First-principles data

Compound & Symmetry & Theory & Shear modulus [GPa] & Young's modulus [GPa] \\
\hline
ThCoSb & F$\bar{4}$3m, No. 216 & r²SCAN & 51 & 134 \\